Q: What does PBEsol+DMFT at 600 K with a fixed double counting give for MnAlGe2 (space group Cmcm) (double counting: fixed, bands: pbesol, kelvin: 600)?
A: The spectral weight on magnetic ions normalised to the total at the poorer edge of the DMFT energy gap, assigned 0 if there is no gap or a broad band sets it is 0.00 %.

Q: What does r²SCAN+DMFT at 600 K with a fixed double counting give for MnCoB (space group Pmma) (double counting: fixed, bands: r2scan, kelvin: 600)?
A: The spectral weight on magnetic ions normalised to the total at the poorer edge of the DMFT energy gap, assigned 0 if there is no gap or a broad band sets it is 0.00 %.